| Compound | Symmetry | Method | Remark | Magnetic moment [μB/formula unit] |
|---|---|---|---|---|
| La₂FeGe₄ (lanthanum iron germanide) | Amm2, #38 | AM05+U | other calculations of this phase find no net moment | 1.64 |
| LiV₂F₅ (lithium vanadium fluoride) | I4₁/amd, #141 | r²SCAN+U | - | 0.00 |
| intermetallic CoCu | Pm3̄m, #221 | HSEsol | another spin order may be lower | 2.10 |
| ScTiRh2Ge2 | Pnma | r2SCAN | - | 0.00 |